First-principles data

We ran DFT (r2SCAN) on Ca₃NpHf₂N₆ in C2/m, no. 12 and found that its free-carrier plasma frequency is 0.97 eV, its rms electron group velocity at E_F is 2.33 ×10⁵ m/s, its product of electrical resistivity ρ and carrier mean free path λ is 136 ×10⁻¹⁶ Ω m², its lowest Drude plasma frequency is 0.87 eV, its ħω_p (max) is 1.09 eV and its product of resistivity and electron mean free path along the most favourable axis is 89.3 ×10⁻¹⁶ Ω m².
When negative charge carriers (e⁻) in barium magnesium tetrafluoride in Cmc2₁, no. 36 is calculated with r2SCAN + SOC, the 900 K Seebeck coefficient when doped to 1e+18 carriers per cubic centimeter is -558 uV/K, the 900 K Seebeck coefficient when doped to 1e+19 carriers per cubic centimeter is -361 uV/K and the 900 K Seebeck coefficient when doped to 1e+20 carriers per cubic centimeter is -175 uV/K.
When Sr₃In₂(SeO₃)₆ in R-3c, no. 167 is calculated with hybrid DFT (HSE06), the calculated bandgap energy is 5.33 eV.
When SrSmCuSe₃ in Cmcm, no. 63 is calculated with r2SCAN+rVV10, the effective mass of electrons is 0.62 m₀.
We ran r2SCAN+U on Li6FeCl8 in I4/mmm and found that its modulus of rigidity is 11.3 GPa, its elastic modulus (E) is 30.2 GPa, its transverse contraction ratio is 0.34, its ρ_calc is 2.35 g/cm3, its inverse volume compressibility is 30.7 GPa and its universal anisotropy index (5G_V/G_R + K_V/K_R − 6) is 11.
We ran r2SCAN+U on a neutral O vacancy in Li2Mg9HfW4O24 in R3 (O-rich) and found that its E_form is 5.90 eV.
We ran r2SCAN+rVV10 and r2SCAN on BiCuS₂ in Pnma, no. 62 and found that its hole Fröhlich coupling constant is 1.63, its hole-polaron binding energy E_b is 36 meV and its average energy of the polar longitudinal-optic modes is 21 meV.
We ran DFT (r2SCAN) on Tm₆NiTe₂ in P-62m, no. 189 and found that its {0001} Wulff area fraction is 3 %.